Calculated properties

## zinc-blende CdTe (F-43m), at 4 GPa
DFT-PBE results
direction-averaged hole mass mh (harmonic mean): 0.164 mₑ
observed: CdTe (zincblende, F-43m) at ambient pressure: hole mass 0.66 m_e

## Li3NiO3 (P4_2/mnm, #136)
DFT-r2SCAN results
mass density: 3.18 g cm⁻³
formation energy with respect to competing phases: 38 meV per atom
cohesive energy (E_coh): 4.26 eV per atom

## PdIn4 (P4/mcc, #124)
r2SCAN+rVV10 results
atomic volume: 23 Å^3/atom

## AuZnGe (F-43m)
DFT (LDA) results
E_form: -0.1 eV per atom

## Cs4PdSn4 (P42/nmc)
DFT-PBE results
mass density: 4.53 g cm⁻³
formation energy with respect to competing phases: 23 meV per atom
cohesive energy (E_coh): 2.46 eV per atom

## Sr4NiPdAg2 (P-6m2, #187)
DFT-r2SCAN results
calculated band gap: 0.0 eV

## Cu2RhPt (P4mm, #99)
DFT-r2SCAN results
remark: without LO-TO splitting
highest phonon wavenumber at q = 0 (without LO–TO splitting): 244 cm⁻¹

## BiAsO4 (C2/c, #15)
DFT-HSE06 results
calculated minimum direct band gap: 3.96 eV

## Y2Au5In3 (R-3m, #166)
DFT-r2SCAN results
atomic volume: 21 Å^3/atom

## YMoI4Br2 (C2, #5)
r2SCAN+rVV10 results
mass density: 3.67 g cm⁻³
cohesive energy (E_coh): 3.48 eV per atom

## B2 PdCu (Pm-3m, #221), under biaxial strain of +2.4% in the (001) plane, other dimensions fixed
SevenNet-0 (machine-learned potential) results
E_strained − E_unstrained: 13.75 meV per atom
average in-plane normal stress (+ tensile, − compressive): 6.320 GPa

## Rb3NbTe4 (Cmc2_1, #36)
DFT-HSE06 results
calculated band gap: 1.8 eV